DFT results

Calculations on YPd2Sb in Fm-3m with r2SCAN yield a plasma frequency of 3.53 eV, a rms Fermi velocity of 5.70 ×10⁵ m/s and a resistivity times mean free path of 23.7 ×10⁻¹⁶ Ω m².